According to optPBE-vdW, PbAs in C2/m has a density of states within about 0.4 eV of the Fermi level of 0.262 states/eV per atom.